Compound & Symmetry & Functional & Largest sphere-integrated spin magnetic moment [μB] \\
\hline
LaMo2O6 & P21 & r2SCAN+U & 1.05 \\
Cu$_{2}$YbCa$_{2}$O$_{4}$Br$_{2}$ & I4/mmm & r2SCAN+U+rVV10 & 0.61 \\
CrYC$_{2}$ & P6$_{3}$/mmc & r2SCAN & 1.58 \\
PuNiPbO$_{6}$ & P-31c & r2SCAN+U & 2.16 \\